Computed values

GFN1-xTB (tight binding) gives Ni4GeSi3 [Pm] (remark: doubtful: it relaxed to a cell whose proportions differ from the given one's by over 8%) a unit cell volume of 110.5 Å³ and a number of atoms in the cell of 8. r2SCAN meta-GGA predicts that K3Ag3As2 (potassium silver arsenide) [R-3m] has a unit cell volume (hexagonal axes, 24 atoms) of 663.4 Å³. SevenNet-0 (machine-learned potential) predicts that Ta2Nb2MoRuN6 [P-6] has a unit cell volume of 136.8 Å³ and a number of formula units Z of 1. rev-vdW-DF2 predicts that Ge2SbGaTe5 [P3m1] has a unit cell volume of 255.5 Å³ and a number of formula units Z of 1. r2SCAN meta-GGA predicts that Y2Pd8As (yttrium palladium arsenide) [P4/mmm] has a unit cell volume of 186.7 Å³ and a number of atoms in the cell of 11. WC gives Cd3Te2Se [Cm] a unit cell volume of 775.7 Å³ and a number of formula units Z of 4. r2SCAN+rVV10 predicts that V7S13 (vanadium sulfide) [P-1] has a unit cell volume of 1451 Å³ and a number of atoms in the cell of 80. HSE03 gives CrPt5 [Pm] a unit cell volume (Z = 1) of 91.44 Å³. rVV10 predicts that SnPtS2Se2 [P2/m] has a unit cell volume (6 atoms) of 138.4 Å³. DFT (PBEsol) gives MgZrF6 [Fm-3m] a unit cell volume (Z = 4) of 510.1 Å³. SevenNet-0+D3(BJ) (machine-learned potential) predicts that TaNbAs2O10 [Pmc2_1] has a unit cell volume of 453.1 Å³ and a number of formula units Z of 2. r2SCAN meta-GGA predicts that BeZnSi2As4 [I-4] has a unit cell volume of 322.7 Å³ and a number of formula units Z of 2. HSEsol+SOC gives the Cs-K-Cu-Ag compound Cs2K2Cu3Ag [Pmm2] a unit cell volume (Z = 1) of 297.8 Å³. MACE-MPA-0 (machine-learned potential) predicts that SrGaGeH [P3m1] has a unit cell volume of 76.73 Å³, a number of formula units Z of 1 and a volume per atom of 19.18 Å³. r2SCAN meta-GGA gives Ni2Ta8O15 (nickel tantalum oxide) [C2/c] a unit cell volume of 1115 Å³ and a number of atoms in the cell of 100. r2SCAN+U+rVV10 gives K2CrCl6 (potassium chromium chloride) [Fm-3m] a unit cell volume of 878.4 Å³ and a number of formula units Z of 4.